DFT results

- AlAg3 (I4/mmm): r²SCAN Ag 4d projected DOS at the Fermi level (states/eV per Ag atom) 0.051, Al 3p projected DOS at the Fermi level (states/eV per Al atom) 0.54
- Nb4VMo (P-3m1): r²SCAN Nb 4d projected DOS at the Fermi level (states/eV per Nb atom) 0.93, V 3d projected DOS at the Fermi level (states/eV per V atom) 1.14, Mo 4d projected DOS at the Fermi level (states/eV per Mo atom) 0.67
- Pd3RhSb2 (C2/m): r²SCAN Rh 4d projected DOS at the Fermi level (states/eV per Rh atom) 1.02, Pd 4d projected DOS at the Fermi level (states/eV per Pd atom) 0.42, Sb 5s projected DOS at the Fermi level (states/eV per Sb atom) 0.054, Sb 5p projected DOS at the Fermi level (states/eV per Sb atom) 0.50
- Mg2AgGa2 (C2/m): r²SCAN Ag 4d projected DOS at the Fermi level (states/eV per Ag atom) 0.050, Ga 4s projected DOS at the Fermi level (states/eV per Ga atom) 0.058, Ga 4p projected DOS at the Fermi level (states/eV per Ga atom) 0.48
- Ga7Pd2Ca3 (R-3m): r²SCAN Ca 3d projected DOS at the Fermi level (states/eV per Ca atom) 0.42, Pd 4d projected DOS at the Fermi level (states/eV per Pd atom) 0.23, Ga 4s projected DOS at the Fermi level (states/eV per Ga atom) 0.076, Ga 4p projected DOS at the Fermi level (states/eV per Ga atom) 0.41
- PtPd2Sc5 (I4/mcm): r²SCAN Sc 3d projected DOS at the Fermi level (states/eV per Sc atom) 1.21, Pd 4d projected DOS at the Fermi level (states/eV per Pd atom) 0.12, Pt 5d projected DOS at the Fermi level (states/eV per Pt atom) 0.17
- CuPdNi2Sc4 (R-3m): r²SCAN Sc 3d projected DOS at the Fermi level (states/eV per Sc atom) 0.58, Ni 3d projected DOS at the Fermi level (states/eV per Ni atom) 0.40, Pd 4d projected DOS at the Fermi level (states/eV per Pd atom) 0.17, Cu 3d projected DOS at the Fermi level (states/eV per Cu atom) 0.091
- Sc6Mg7 (R-3m): r²SCAN Sc 3d projected DOS at the Fermi level (states/eV per Sc atom) 1.84